## Ca2YPt (P21/c)
r²SCAN results
unit cell volume: 495.0 Å³
number of atoms in the cell: 16

## CdSnSb2 (Pmm2)
GGA-PBEsol results
conventional cell volume (4 atoms): 137.1 Å³

## KVOSe (Pmm2)
GGA-PBEsol results
volume of the unit cell: 88.89 Å³
number of atoms in the cell: 4
volume per atom: 22.22 Å³

## Y3AgGa3Ge2 (P-62m)
r²SCAN results
unit cell volume (9 atoms): 183.7 Å³